At the r2SCAN+rVV10 with HSE06 band edges level, Sn on Bi's site in Bi2O2Se (C2/c) (in the growth that favours it most) shows a ΔEf(q = +1) with the Fermi energy at the VBM of 0.64 eV, a ΔEf(q = 0) with the Fermi energy at the VBM of 1.95 eV and a ΔEf(q = -1) with the Fermi energy at the VBM of 2.97 eV.
At the HSE06 with spin–orbit coupling level, n-type carriers in InPSe₃S (P1, No. 1) shows a peak thermoelectric power factor per relaxation time at room temperature of 4.9 ×10¹⁰ W/(m K² s), a peak thermoelectric power factor per relaxation time at 600 K of 17 ×10¹⁰ W/(m K² s) and a peak thermoelectric power factor per relaxation time at 900 K of 31 ×10¹⁰ W/(m K² s).
At the r2SCAN meta-GGA level, MgCu₂Si₂ (I4/mmm, No. 139) shows an incompressibility of 109 GPa.
At the DFT (PBEsol) level, scheelite calcium tungstate (remark: of the electrons alone, at long wavelengths) shows an optical index n of 1.98 and a birefringence magnitude of 0.0203. In the lab, it shows a refractive index of 1.92 (tetragonal, anisotropic) and a size of the birefringence of 0.017 (scheelite, single crystal, natural gem mineral).
At the r2SCAN+rVV10 level, FrCm₂Cl₈ (Cmmm, No. 65) shows a calculated Eg^SOC of 0.00 eV.
At the r2SCAN meta-GGA level, Ti₄TaIr (C2/m, No. 12) (remark: metallic, and in good metals electrons carry most of the heat) shows a K/G of 2.45, a speed of sound (longitudinal) of 5.13 km s⁻¹, a shear wave velocity of 2.64 km s⁻¹, a mean acoustic wave velocity of 2.95 km s⁻¹, a Debye temperature of 347 K and a minimum lattice thermal conductivity of 0.90 W/(m·K).
According to r2SCAN meta-GGA, CaAg₈In₄ (I4/mmm, No. 139) has an average Bader volume of Ca of 15.5 Å3, an average Bader volume of Ag of 21.3 Å3 and an average Bader volume of In of 20.1 Å3.
According to r2SCAN+rVV10, the BaNbO₃(100)/fcc Co(111) interface, fit 3 has a separation work of 2.27 J/m2, a shortest film–substrate distance of 2.08 Å and a ΔΦ (BaNbO₃ relative to Co) of -2.57 eV.
At the r2SCAN meta-GGA level, MgNiRhSn (F4̄3m, No. 216) shows a V/N of 15.0 Å³ per atom.
At the r2SCAN+rVV10 level, a 2D form of WSnS₂Se₂ (Cm, No. 8) (1 layer) shows a cleaving energy of 0.34 J/m2.
At the r2SCAN with spin–orbit coupling level, Cu₂MgSiSe₂S₂ (C2, No. 5) shows an undoped Seebeck coefficient α at 900 K (scattering rate ∝ DOS) of -907 uV/K.
At the SevenNet-l3i5 (machine-learned potential) level, La₄NiPt₃Sn₂ (Cm, No. 8) (-1% biaxial strain in the (010) plane) (remark: doubtful: it relaxed to a cell whose proportions differ from the given one's by over 8%) shows an energy relative to the unstrained structure of 1.217 meV/atom and an average in-plane stress (tensile positive) of -0.776 GPa.
According to r2SCAN+U, bismuth iron chromium oxide (Bi₂FeCrO₆) (R3, No. 146) has a magnetisation μ0M of 0.19 T.
At the r2SCAN meta-GGA level, Ba₂CaSc₄In₃O₂ (I4/mmm, No. 139) shows an enthalpy of formation of -1.37 eV per atom.
According to r2SCAN meta-GGA, In₉B (P3̄1m, No. 162) has a volumetric mass density of 7.03 g/cm³, an E_compound − E_competing phases of 206 meV/atom, a crystal binding energy relative to isolated atoms of 2.57 eV per atom and a DOS at EF of 0.40 per eV per atom.
At the r2SCAN meta-GGA level, ScAsO₄·H₂O (P1̄, No. 2) shows an effective mass mn* for electrons 6° away from [111] of 1.6 m_0, an effective mass mn* for electrons 22° away from [011̄] of 2.5 m_0 and an effective mass mn* for electrons 24° away from [101̄] of 4.2 m_0.